| crystal | space group | method | result |
|---|---|---|---|
| Bi<sub>4</sub>V<sub>2</sub>O<sub>11</sub> | Cm | r2SCAN | largest linear electro-optic coefficient 7.15 pm/V; maximum electro-optic figure of merit n³r 83.0 pm/V; largest n³r divided by the dielectric constant along the field 4.20 pm/V |
| La<sub>2</sub>Cu<sub>2</sub>O<sub>2</sub>TeS | P4mm | r2SCAN | largest linear electro-optic coefficient 2.96 pm/V; maximum electro-optic figure of merit n³r 56.2 pm/V; largest n³r divided by the dielectric constant along the field 2.49 pm/V |
| LuBiO<sub>3</sub> | R3c | r2SCAN | largest linear electro-optic coefficient 19.3 pm/V; maximum electro-optic figure of merit n³r 215 pm/V; largest n³r divided by the dielectric constant along the field 8.34 pm/V |
| CdBeTe<sub>2</sub> | I-42d | r²SCAN and r²SCAN+rVV10 | largest linear electro-optic coefficient 3.19 pm/V; maximum electro-optic figure of merit n³r 65.0 pm/V; largest n³r divided by the dielectric constant along the field 6.70 pm/V |
| Na<sub>5</sub>Er<sub>4</sub>Si<sub>4</sub>O<sub>16</sub>F | I-4 | r2SCAN | largest linear electro-optic coefficient 0.33 pm/V; maximum electro-optic figure of merit n³r 1.66 pm/V; largest n³r divided by the dielectric constant along the field 0.13 pm/V |
| PbBAsO<sub>5</sub> | P3<sub>1</sub> | r2SCAN | largest linear electro-optic coefficient 1.55 pm/V; maximum electro-optic figure of merit n³r 11.6 pm/V; largest n³r divided by the dielectric constant along the field 0.68 pm/V |
| GaAlTeS | P3m1 | r²SCAN and r²SCAN+rVV10 | largest linear electro-optic coefficient 2.56 pm/V; maximum electro-optic figure of merit n³r 47.8 pm/V; largest n³r divided by the dielectric constant along the field 4.92 pm/V |
| Hf<sub>3</sub>SiO<sub>8</sub> | P-43m | r2SCAN | largest linear electro-optic coefficient 2.05 pm/V; maximum electro-optic figure of merit n³r 18.9 pm/V; largest n³r divided by the dielectric constant along the field 1.03 pm/V; index of refraction 2.10 |